DFT results

- LaGeBO5 in P31: r2SCAN unit-cell volume (24 atoms) 292.6 Å³
- MnY2Si in #38: r2SCAN unit-cell volume 187.7 Å³, number of atoms in the cell 8, volume per atom 23.46 Å³
- linnaeite (Co3S4): PBE unit-cell volume (56 atoms) 801.2 Å³, volume per atom 14.31 Å³
- β-NbBiO4: r2SCAN unit-cell volume 330.0 Å³, number of atoms in the cell 24
- Pb4S3Se in R-3m: PBE unit-cell volume (hexagonal axes) 667.4 Å³, number of formula units Z 3
- InSe in Pnnm: PBEsol unit-cell volume (Z = 4) 204.1 Å³
- ZnSc2SnN4 in I-4: HISS unit-cell volume (16 atoms) 220.5 Å³
- Li4Ag2F11 in P1: r2SCAN unit-cell volume (17 atoms) 202.5 Å³
- Nb2MgB6 in #191: PET-OMAD-S (machine-learned potential) unit-cell volume (Z = 1) 82.17 Å³
- Pt2MgSc in #123: r2SCAN unit-cell volume (Z = 1) 66.44 Å³
- wurtzite MgTe: r2SCAN unit-cell volume (4 atoms) 135.3 Å³
- TiGaSb in P4/nmm: PBEsol unit-cell volume 112.0 Å³, number of formula units Z 2, volume per atom 18.67 Å³